{"compound": "CuAlF6", "space_group": "R-3", "method": "r2SCAN shifted to the HSE06 gap", "static refractive index n(0)": 1.65, "optical dielectric constant": 2.72, "refractive index n (λ = 589 nm)": 1.71, "optical birefringence (λ → ∞)": 0.018, "Δn at 589 nm": 0.023, "νd": 14}
{"compound": "GaLuO6Te", "space_group": "P312, No. 149", "method": "r2SCAN shifted to the HSE06 gap", "static refractive index n(0)": 1.88, "optical dielectric constant": 3.55, "refractive index n (λ = 589 nm)": 1.91, "optical birefringence (λ → ∞)": 0.040, "Δn at 589 nm": 0.041, "νd": 50}
{"compound": "HP-bismuth oxide", "space_group": "P31c, No. 159", "observed": "Bi2O3 (monoclinic, P21/c): refractive index 2.45 (at 589 nm, only one index listed)", "method": "r2SCAN shifted to the HSE06 gap", "static refractive index n(0)": 2.48, "optical dielectric constant": 6.13, "refractive index n (λ = 589 nm)": 2.62, "optical birefringence (λ → ∞)": 0.021, "Δn at 589 nm": 0.032, "E_onset (direct absorption, α = 1/μm) [eV]": 2.79}
{"compound": "ordered Na0.5Li0.5PuS2", "space_group": "Cmcm, No. 63", "method": "r2SCAN shifted to the HSE06 gap", "static refractive index n(0)": 2.36, "optical dielectric constant": 5.55, "refractive index n (λ = 589 nm)": 2.80, "optical birefringence (λ → ∞)": 0.202, "Δn at 589 nm": 0.762, "E_onset (direct absorption, α = 1/μm) [eV]": 2.16}
{"compound": "C14H18BrNO3", "space_group": "P-1", "method": "r2SCAN+rVV10 shifted to the HSE06 gap", "static refractive index n(0)": 1.69, "optical dielectric constant": 2.85, "refractive index n (λ = 589 nm)": 1.73, "optical birefringence (λ → ∞)": 0.279, "Δn at 589 nm": 0.320, "νd": 24}
{"compound": "C11H11FN2O", "space_group": "P21, No. 4", "method": "r2SCAN+rVV10 shifted to the HSE06 gap", "static refractive index n(0)": 1.73, "optical dielectric constant": 3.00, "refractive index n (λ = 589 nm)": 1.77, "optical birefringence (λ → ∞)": 0.267, "Δn at 589 nm": 0.292, "νd": 29}
{"compound": "Na5PS4F2", "space_group": "Amm2", "method": "r2SCAN shifted to the HSE06 gap", "static refractive index n(0)": 1.82, "optical dielectric constant": 3.30, "refractive index n (λ = 589 nm)": 1.87, "optical birefringence (λ → ∞)": 0.011, "Δn at 589 nm": 0.014, "νd": 24}
{"compound": "Ra3SrZn2W2O12", "space_group": "R3m", "method": "r2SCAN shifted to the HSE06 gap", "static refractive index n(0)": 2.13, "optical dielectric constant": 4.54, "refractive index n (λ = 589 nm)": 2.19, "optical birefringence (λ → ∞)": 0.001, "Δn at 589 nm": 0.001, "νd": 28}
{"compound": "CaF2-type uranium dinitride", "method": "r2SCAN shifted to the HSE06 gap", "static refractive index n(0)": 3.94, "optical dielectric constant": 15.5, "refractive index n (λ = 589 nm)": 4.80, "E_onset (direct absorption, α = 1/μm) [eV]": 1.76, "calculated absorption onset relative to the band gap [eV]": 0.31, "E_onset (direct absorption, α = 10/μm) [eV]": 1.85}
{"compound": "defect chalcopyrite cadmium indium telluride", "space_group": "I-4, No. 82", "method": "r2SCAN shifted to the HSE06 gap with spin–orbit coupling", "static refractive index n(0)": 2.91, "optical dielectric constant": 8.48, "refractive index n (λ = 589 nm)": 3.41, "optical birefringence (λ → ∞)": 0.019, "Δn at 589 nm": 0.012, "E_onset (direct absorption, α = 1/μm) [eV]": 1.53}
{"compound": "CdFrS3Y", "space_group": "Cmcm, No. 63", "method": "r2SCAN+rVV10 shifted to the HSE06 gap", "static refractive index n(0)": 2.19, "optical dielectric constant": 4.79, "refractive index n (λ = 589 nm)": 2.28, "optical birefringence (λ → ∞)": 0.099, "Δn at 589 nm": 0.121, "νd": 17}
{"compound": "BaMg30NiO32", "space_group": "P4/mmm, No. 123", "method": "r2SCAN+U shifted to the HSE06 gap", "static refractive index n(0)": 1.71, "optical dielectric constant": 2.94, "refractive index n (λ = 589 nm)": 1.73, "optical birefringence (λ → ∞)": 0.006, "Δn at 589 nm": 0.007, "νd": 63}
{"compound": "Cl2Pb3Se2", "space_group": "C2/m, No. 12", "method": "r2SCAN shifted to the HSE06 gap with spin–orbit coupling", "static refractive index n(0)": 3.05, "optical dielectric constant": 9.29, "refractive index n (λ = 589 nm)": 3.95, "optical birefringence (λ → ∞)": 0.628, "Δn at 589 nm": 1.329, "E_onset (direct absorption, α = 1/μm) [eV]": 1.33}
{"compound": "PaPmSe4", "space_group": "C2/m, No. 12", "method": "r2SCAN+rVV10 shifted to the HSE06 gap", "static refractive index n(0)": 2.60, "optical dielectric constant": 6.76, "refractive index n (λ = 589 nm)": 2.97, "optical birefringence (λ → ∞)": 0.377, "Δn at 589 nm": 0.613, "E_onset (direct absorption, α = 1/μm) [eV]": 2.18}
{"compound": "Sr2CaPbBr8", "space_group": "P2/m", "method": "r2SCAN+rVV10 shifted to the HSE06 gap", "static refractive index n(0)": 1.85, "optical dielectric constant": 3.42, "refractive index n (λ = 589 nm)": 1.90, "optical birefringence (λ → ∞)": 0.053, "Δn at 589 nm": 0.060, "νd": 24}
{"compound": "Br2Cl2Ta", "space_group": "Immm, No. 71", "method": "r2SCAN+rVV10 shifted to the HSE06 gap", "static refractive index n(0)": 2.22, "optical dielectric constant": 4.93, "refractive index n (λ = 589 nm)": 2.37, "optical birefringence (λ → ∞)": 0.270, "Δn at 589 nm": 0.382, "E_onset (direct absorption, α = 1/μm) [eV]": 2.78}
{"compound": "C12H4O2S5", "space_group": "P-1, No. 2", "method": "r2SCAN+rVV10 shifted to the HSE06 gap", "static refractive index n(0)": 2.15, "optical dielectric constant": 4.60, "refractive index n (λ = 589 nm)": 2.46, "optical birefringence (λ → ∞)": 0.842, "Δn at 589 nm": 1.481, "E_onset (direct absorption, α = 1/μm) [eV]": 2.35}
{"compound": "double perovskite InO6Sr2Ta", "method": "r2SCAN shifted to the HSE06 gap", "static refractive index n(0)": 1.97, "optical dielectric constant": 3.88, "refractive index n (λ = 589 nm)": 2.01, "optical birefringence (λ → ∞)": 0.008, "Δn at 589 nm": 0.009, "νd": 39}
{"compound": "ordered Cs0.5K0.5I", "space_group": "R-3m, No. 166", "method": "r2SCAN+rVV10 shifted to the HSE06 gap", "static refractive index n(0)": 1.72, "optical dielectric constant": 2.94, "refractive index n (λ = 589 nm)": 1.75, "optical birefringence (λ → ∞)": 0.006, "Δn at 589 nm": 0.007, "νd": 27}
{"compound": "C19H15BrO3", "space_group": "P-1, No. 2", "method": "r2SCAN+rVV10 shifted to the HSE06 gap", "static refractive index n(0)": 1.88, "optical dielectric constant": 3.52, "refractive index n (λ = 589 nm)": 1.99, "optical birefringence (λ → ∞)": 0.477, "Δn at 589 nm": 0.641, "νd": 8.4}
{"compound": "ordered Cs1.5K0.5NpSe3", "space_group": "C2/m, No. 12", "method": "r2SCAN+rVV10 shifted to the HSE06 gap", "static refractive index n(0)": 2.26, "optical dielectric constant": 5.13, "refractive index n (λ = 589 nm)": 2.56, "optical birefringence (λ → ∞)": 0.203, "Δn at 589 nm": 0.469, "E_onset (direct absorption, α = 1/μm) [eV]": 1.92}
{"compound": "NaGa2PaBr8", "space_group": "P2/m", "method": "r2SCAN+rVV10 shifted to the HSE06 gap", "static refractive index n(0)": 2.13, "optical dielectric constant": 4.55, "refractive index n (λ = 589 nm)": 2.38, "optical birefringence (λ → ∞)": 0.118, "Δn at 589 nm": 0.594, "E_onset (direct absorption, α = 1/μm) [eV]": 1.76}
{"compound": "Ag2TiSiO5", "space_group": "P4/nmm", "method": "r2SCAN shifted to the HSE06 gap", "static refractive index n(0)": 1.99, "optical dielectric constant": 3.96, "refractive index n (λ = 589 nm)": 2.04, "optical birefringence (λ → ∞)": 0.127, "Δn at 589 nm": 0.138, "νd": 27}
{"compound": "Rb2LiAgF6", "space_group": "Fm-3m", "method": "r2SCAN shifted to the HSE06 gap", "static refractive index n(0)": 1.70, "optical dielectric constant": 2.88, "refractive index n (λ = 589 nm)": 1.78, "νd": 8.1, "E_onset (direct absorption, α = 1/μm) [eV]": 2.84, "calculated absorption onset relative to the band gap [eV]": 0.17}
{"compound": "BiH2NpO6", "space_group": "P-1, No. 2", "method": "r2SCAN shifted to the HSE06 gap with spin–orbit coupling", "static refractive index n(0)": 2.26, "optical dielectric constant": 5.12, "refractive index n (λ = 589 nm)": 2.47, "optical birefringence (λ → ∞)": 0.377, "Δn at 589 nm": 0.547, "E_onset (direct absorption, α = 1/μm) [eV]": 2.36}
{"compound": "PS2ScSe2", "space_group": "P-1, No. 2", "method": "r2SCAN+rVV10 shifted to the HSE06 gap", "static refractive index n(0)": 2.52, "optical dielectric constant": 6.37, "refractive index n (λ = 589 nm)": 2.74, "optical birefringence (λ → ∞)": 0.282, "Δn at 589 nm": 0.374, "E_onset (direct absorption, α = 1/μm) [eV]": 2.36}
{"compound": "F8La2Sr", "space_group": "Cm, No. 8", "method": "r2SCAN shifted to the HSE06 gap", "static refractive index n(0)": 1.54, "optical dielectric constant": 2.37, "refractive index n (λ = 589 nm)": 1.55, "optical birefringence (λ → ∞)": 0.038, "Δn at 589 nm": 0.039, "νd": 92}
{"compound": "Cu2(SeO3)2·H2O", "space_group": "P21/c", "method": "r2SCAN shifted to the HSE06 gap", "static refractive index n(0)": 1.86, "optical dielectric constant": 3.46, "refractive index n (λ = 589 nm)": 1.90, "optical birefringence (λ → ∞)": 0.124, "Δn at 589 nm": 0.141, "νd": 25}
{"compound": "C10H18N2O8Zn", "space_group": "P21/c, No. 14", "method": "r2SCAN+rVV10 shifted to the HSE06 gap", "static refractive index n(0)": 1.64, "optical dielectric constant": 2.70, "refractive index n (λ = 589 nm)": 1.67, "optical birefringence (λ → ∞)": 0.176, "Δn at 589 nm": 0.198, "νd": 28}
{"compound": "CuV5O12", "space_group": "C2", "method": "r2SCAN+U shifted to the HSE06 gap", "static refractive index n(0)": 2.52, "optical dielectric constant": 6.34, "refractive index n (λ = 589 nm)": 2.71, "optical birefringence (λ → ∞)": 0.376, "Δn at 589 nm": 0.454, "E_onset (direct absorption, α = 1/μm) [eV]": 1.29}
{"compound": "RbTeSe", "space_group": "C2", "method": "r2SCAN+rVV10 shifted to the HSE06 gap", "static refractive index n(0)": 2.61, "optical dielectric constant": 6.80, "refractive index n (λ = 589 nm)": 3.14, "optical birefringence (λ → ∞)": 0.431, "Δn at 589 nm": 0.998, "E_onset (direct absorption, α = 1/μm) [eV]": 1.30}
{"compound": "AuLaS2", "space_group": "Pbcm, No. 57", "method": "r2SCAN shifted to the HSE06 gap", "static refractive index n(0)": 2.85, "optical dielectric constant": 8.14, "refractive index n (λ = 589 nm)": 3.20, "optical birefringence (λ → ∞)": 0.231, "Δn at 589 nm": 0.394, "E_onset (direct absorption, α = 1/μm) [eV]": 2.34}